DFT results

Crystal	Space group	Method	Result
AlIn<sub>2</sub>AgF<sub>6</sub>	No. 225	r²SCAN	unit-cell volume 610.4 Å³; number of formula units Z 4
Sn<sub>2</sub>SrS<sub>3</sub>	No. 12	MACE-MPA-0 (machine-learned potential)	unit-cell volume (12 atoms) 314.9 Å³
Cr<sub>8</sub>K<sub>2</sub>O<sub>17</sub>	No. 12	PBE+U	unit-cell volume (Z = 2) 704.2 Å³
BiAu<sub>2</sub>S<sub>3</sub>	No. 14	GGA-PBEsol	unit-cell volume 556.0 Å³; number of atoms in the cell 24
CuNiEr<sub>2</sub>	No. 38	r²SCAN	unit-cell volume (8 atoms) 157.7 Å³; volume per atom 19.71 Å³
NbW2C	Cmcm	PET-MAD-S 1.6 (machine-learned potential)	unit-cell volume 215.6 Å³; number of formula units Z 4; volume per atom 13.48 Å³
Ni3Ge	I4/mmm	r²SCAN	unit-cell volume 88.31 Å³; number of formula units Z 2
RuTiTe	No. 216	r²SCAN+rVV10	unit-cell volume (12 atoms) 226.1 Å³
MoCrMnO<sub>6</sub>	No. 12	r²SCAN	unit-cell volume (36 atoms) 360.0 Å³; volume per atom 10.00 Å³
LaGeCl7	P-3	HSEsol	unit-cell volume 756.7 Å³; number of atoms in the cell 18
D022 Pd<sub>3</sub>V	-	GGA-PBEsol	unit-cell volume 112.1 Å³; number of atoms in the cell 8; volume per atom 14.02 Å³
MnAl	Pm-3m	r²SCAN	unit-cell volume 27.71 Å³; number of formula units Z 1; volume per atom 13.85 Å³
FrBO<sub>2</sub>	No. 167	r²SCAN	unit-cell volume (hexagonal axes, 72 atoms) 1452 Å³; volume per atom 20.17 Å³
ZrThO<sub>4</sub>	No. 4	r²SCAN	unit-cell volume 158.8 Å³; number of formula units Z 2; volume per atom 13.23 Å³
GaPt<sub>3</sub>Y<sub>4</sub>	No. 25	r²SCAN	unit-cell volume (Z = 1) 179.8 Å³
Zr2HfGa5	I4mm	GGA-PBEsol	unit-cell volume 278.0 Å³; number of atoms in the cell 16